First-principles data

Hf3ZrCN3 in Pm-3m, no. 221; DFT-LDA; bulk modulus: 294 GPa
AuTeSe in P3m1, no. 156; r²SCAN+rVV10; main component V_zz of the EFG tensor at Te: 1.26 ×10²¹ V/m²; η of the EFG at Te: 0.00; main component V_zz of the EFG tensor at Se: 2.90 ×10²¹ V/m²; η of the EFG at Se: 0.00
Ti6ZnAl2 in C2/m, no. 12; r²SCAN; 11 component of the elastic stiffness tensor in Voigt notation: 256 GPa; 12 component of the elastic stiffness tensor in Voigt notation: 77.6 GPa; 13 component of the elastic stiffness tensor in Voigt notation: 19.9 GPa; 22 component of the elastic stiffness tensor in Voigt notation: 171 GPa; 23 component of the elastic stiffness tensor in Voigt notation: 105 GPa; 33 component of the elastic stiffness tensor in Voigt notation: 237 GPa
Nd5V2O12 in P-1; r²SCAN+U; Curie–Weiss temperature excluding 4f moments: 462 K
K2Ni3F8 in C2/m, no. 12; r²SCAN+U; rms vibrational amplitude of K in the a direction at 298 K: 0.112 Å; root mean square displacement (RMSD) of K along the crystallographic b axis at 298 K: 0.135 Å; 298 K rms displacement ⟨u_c²⟩^(1/2) of potassium atoms: 0.131 Å; rms vibrational amplitude of Ni in the a direction at 298 K: 0.104 Å; root mean square displacement (RMSD) of Ni along the crystallographic b axis at 298 K: 0.095 Å; 298 K rms displacement ⟨u_c²⟩^(1/2) of nickel atoms: 0.091 Å
Cu (111) on top of SrSnO3 (001); r²SCAN+rVV10 (remark: this method failed a lab check: a work of adhesion's change between two substrates); W_sep: 1.52 J/m^2; work of adhesion (capped at twice the metal surface energy): 1.52 J/m^2; wetting angle: 100 °
C14H15N3OS2 in P-1, no. 2; r²SCAN+rVV10 shifted to the HSE06 gap; optical absorption edge at 1 μm⁻¹ (direct transitions only): 4.05 eV; computed blueshift of the absorption onset from the bandgap: 0.30 eV; optical absorption edge at 10 μm⁻¹ (direct transitions only): 4.34 eV; 589 nm absorption coefficient due to k-conserving transitions: 0.00 per μm; η_max of an ideal 0.5 μm thick solar cell (direct transitions only): 0.1 %
MgPbSn2Se4 in P2/m, no. 10, +3.6% shear strain between [100] and [010]; HSE; E_strain: 4.156 meV atom⁻¹; tangential stress: 1.030 GPa
Ta7B2 in Pmmn, no. 59; r²SCAN; volume: 15 Å³/atom
KMo3S3 in P63/m, no. 176; r²SCAN+rVV10; volume: 21 Å³/atom
Sr2In in Pnma, no. 62; r²SCAN; CIELAB lightness: 80; a*: -6; b* coordinate in CIELAB colour space: 7; colour coordinate C* (CIELAB): 9
Ga2Al4O9 in P-3c1, no. 165; r²SCAN; shear elastic modulus: 140 GPa; E-modulus: 354 GPa
La3Cu3Sb4 in I-43d, no. 220, holes; HSE06+SOC; thermopower S with 1e+18 carriers/cm³ at 600 K: 23 uV/K; thermopower S with 1e+19 carriers/cm³ at 600 K: 388 uV/K; thermopower S with 1e+20 carriers/cm³ at 600 K: 228 uV/K; thermopower S with 1e+21 carriers/cm³ at 600 K: 78 uV/K
Ga4AlB3As8 in Pmm2, no. 25; r²SCAN0; computed min. direct gap: 1.849 eV
BaWAs3 in C2/m; PET-OMAD-S (machine-learned potential); lowest optical-branch frequency at the BZ center (negative for an imaginary mode): 56.92 cm-1
BaAl4 in I4/mmm; r²SCAN; total magnetic moment per atom: 0.0 Bohr magnetons per atom